Simulation summary

r2SCAN meta-GGA run on Sr3Ni2Sn4 (C2/m) finished: E_hull = 55 meV/atom, cohesive energy = 3.62 eV per atom, total DOS at the Fermi energy = 0.54 per eV per atom, unrenormalised electronic heat capacity coefficient = 11.52 mJ/(mol K²), ρ_calc = 5.96 g/cm3, heat of formation with spin-orbit effects included = -0.536 eV per atom
r2SCAN meta-GGA run on CaGa3Ge (Cm, monoclinic) finished: E_hull = 84 meV/atom, cohesive energy = 3.23 eV per atom, total DOS at the Fermi energy = 0.23 per eV per atom, unrenormalised electronic heat capacity coefficient = 2.75 mJ/(mol K²), ρ_calc = 5.16 g/cm3
r²SCAN+rVV10 run on Ba2ScTaSe6 (R-3m, rhombohedral) finished: E_hull = 64 meV/atom, cohesive energy = 5.05 eV per atom, total DOS at the Fermi energy = 0.018 per eV per atom, unrenormalised electronic heat capacity coefficient = 0.4 mJ/(mol K²), ρ_calc = 5.90 g/cm3, heat of formation with spin-orbit effects included = -1.731 eV per atom
r2SCAN meta-GGA run on TaNbCrMn (P4mm) finished: E_hull = 96 meV/atom, cohesive energy = 5.25 eV per atom, total DOS at the Fermi energy = 0.46 per eV per atom, unrenormalised electronic heat capacity coefficient = 4.40 mJ/(mol K²), ρ_calc = 10.9 g/cm3, heat of formation with spin-orbit effects included = 0.024 eV per atom
r2SCAN meta-GGA run on Sc2Mn2Ge2C (C2/m) finished: E_hull = 37 meV/atom, cohesive energy = 4.84 eV per atom, total DOS at the Fermi energy = 0.43 per eV per atom, unrenormalised electronic heat capacity coefficient = 7.07 mJ/(mol K²), ρ_calc = 5.54 g/cm3
r2SCAN meta-GGA run on Sr3Pd2In9 (Immm, orthorhombic) finished: E_hull = 46 meV/atom, cohesive energy = 3.06 eV per atom, total DOS at the Fermi energy = 0.35 per eV per atom, unrenormalised electronic heat capacity coefficient = 11.5 mJ/(mol K²), ρ_calc = 7.01 g/cm3
r2SCAN meta-GGA run on Ca4Zn3In (I4/mmm) finished: E_hull = 51 meV/atom, cohesive energy = 2.21 eV per atom, total DOS at the Fermi energy = 0.57 per eV per atom, unrenormalised electronic heat capacity coefficient = 10.64 mJ/(mol K²), ρ_calc = 3.84 g/cm3
r2SCAN meta-GGA run on Hf6Zr2Fe (P-62m, hexagonal) finished: E_hull = 102 meV/atom, cohesive energy = 5.98 eV per atom, total DOS at the Fermi energy = 1.14 per eV per atom, unrenormalised electronic heat capacity coefficient = 24.30 mJ/(mol K²), ρ_calc = 11.35 g/cm3, heat of formation with spin-orbit effects included = 0.045 eV per atom
r²SCAN+rVV10 run on Pt2Bi5 (C2/c, monoclinic) finished: E_hull = 53 meV/atom, cohesive energy = 3.75 eV per atom, total DOS at the Fermi energy = 0.45 per eV per atom, unrenormalised electronic heat capacity coefficient = 7.35 mJ/(mol K²), ρ_calc = 12.62 g/cm3, heat of formation with spin-orbit effects included = -0.120 eV per atom
r2SCAN meta-GGA run on Sc3ZrPd2 (P4/mmm, tetragonal) finished: E_hull = 48 meV/atom, cohesive energy = 4.91 eV per atom, total DOS at the Fermi energy = 0.93 per eV per atom, unrenormalised electronic heat capacity coefficient = 13.20 mJ/(mol K²), ρ_calc = 6.15 g/cm3
r2SCAN meta-GGA run on Ce4S3Cl (Cmmm, orthorhombic) finished: E_hull = 17 meV/atom, cohesive energy = 5.46 eV per atom, total DOS at the Fermi energy = 0.80 per eV per atom, unrenormalised electronic heat capacity coefficient = 15.20 mJ/(mol K²), ρ_calc = 5.88 g/cm3
r²SCAN+rVV10 run on CsUSe2 (R-3m) finished: E_hull = 0.0 meV/atom, cohesive energy = 4.67 eV per atom, total DOS at the Fermi energy = 0.10 per eV per atom, unrenormalised electronic heat capacity coefficient = 0.96 mJ/(mol K²), ρ_calc = 6.53 g/cm3, heat of formation with spin-orbit effects included = -1.597 eV per atom
r2SCAN meta-GGA run on PuRhP (P63/mmc, hexagonal) finished: E_hull = 0.0 meV/atom, cohesive energy = 5.23 eV per atom, total DOS at the Fermi energy = 0.60 per eV per atom, unrenormalised electronic heat capacity coefficient = 4.23 mJ/(mol K²), ρ_calc = 11.22 g/cm3, heat of formation with spin-orbit effects included = -1.225 eV per atom
r2SCAN meta-GGA run on Sc4CoRh2In (R-3m, rhombohedral) finished: E_hull = 87 meV/atom, cohesive energy = 4.95 eV per atom, total DOS at the Fermi energy = 0.39 per eV per atom, unrenormalised electronic heat capacity coefficient = 7.28 mJ/(mol K²), ρ_calc = 6.52 g/cm3
r2SCAN meta-GGA run on Zr3NiGe3 (C2/m, monoclinic) finished: E_hull = 10 meV/atom, cohesive energy = 5.62 eV per atom, total DOS at the Fermi energy = 0.46 per eV per atom, unrenormalised electronic heat capacity coefficient = 7.63 mJ/(mol K²), ρ_calc = 7.50 g/cm3
r2SCAN meta-GGA run on Ba3Sr3ZnIn2 (P-62m) finished: E_hull = 100 meV/atom, cohesive energy = 2.23 eV per atom, total DOS at the Fermi energy = 0.90 per eV per atom, unrenormalised electronic heat capacity coefficient = 19.17 mJ/(mol K²), ρ_calc = 4.24 g/cm3
r2SCAN meta-GGA run on Y6GeTe2S3 (C2/m, monoclinic) finished: E_hull = 48 meV/atom, cohesive energy = 5.35 eV per atom, total DOS at the Fermi energy = 0.36 per eV per atom, unrenormalised electronic heat capacity coefficient = 10.2 mJ/(mol K²), ρ_calc = 5.39 g/cm3, heat of formation with spin-orbit effects included = -1.845 eV per atom
r2SCAN meta-GGA run on IrGe2 (Cmce, orthorhombic) finished: E_hull = 42 meV/atom, cohesive energy = 5.19 eV per atom, total DOS at the Fermi energy = 0.34 per eV per atom, unrenormalised electronic heat capacity coefficient = 2.37 mJ/(mol K²), ρ_calc = 11.37 g/cm3, heat of formation with spin-orbit effects included = -0.211 eV per atom
r2SCAN meta-GGA run on TiPd8In2 (C2/m) finished: E_hull = 83 meV/atom, cohesive energy = 4.35 eV per atom, total DOS at the Fermi energy = 0.50 per eV per atom, unrenormalised electronic heat capacity coefficient = 12.9 mJ/(mol K²), ρ_calc = 10.81 g/cm3
r2SCAN meta-GGA run on FeCo3Ir (C2/m, monoclinic) finished: E_hull = 93 meV/atom, cohesive energy = 5.19 eV per atom, total DOS at the Fermi energy = 0.69 per eV per atom, unrenormalised electronic heat capacity coefficient = 8.20 mJ/(mol K²), ρ_calc = 11.78 g/cm3, heat of formation with spin-orbit effects included = 0.000 eV per atom
r2SCAN meta-GGA run on Fe4Al3Si (P4/mmm) finished: E_hull = 30 meV/atom, cohesive energy = 4.49 eV per atom, total DOS at the Fermi energy = 0.38 per eV per atom, unrenormalised electronic heat capacity coefficient = 7.20 mJ/(mol K²), ρ_calc = 5.82 g/cm3
r2SCAN meta-GGA run on MgCuSn2P4 (I-4, tetragonal) finished: E_hull = 90 meV/atom, cohesive energy = 3.40 eV per atom, total DOS at the Fermi energy = 0.45 per eV per atom, unrenormalised electronic heat capacity coefficient = 8.40 mJ/(mol K²), ρ_calc = 4.05 g/cm3, heat of formation with spin-orbit effects included = -0.187 eV per atom
r2SCAN meta-GGA run on Mn2Fe (Cmcm, orthorhombic) finished: E_hull = 39 meV/atom, cohesive energy = 3.67 eV per atom, total DOS at the Fermi energy = 0.47 per eV per atom, unrenormalised electronic heat capacity coefficient = 3.30 mJ/(mol K²), ρ_calc = 7.08 g/cm3
r²SCAN+rVV10 run on AgAuIn2Se4 (I-42m, tetragonal) finished: E_hull = 68 meV/atom, cohesive energy = 3.29 eV per atom, total DOS at the Fermi energy = 0.007 per eV per atom, unrenormalised electronic heat capacity coefficient = 0.128 mJ/(mol K²), ρ_calc = 6.45 g/cm3, heat of formation with spin-orbit effects included = -0.400 eV per atom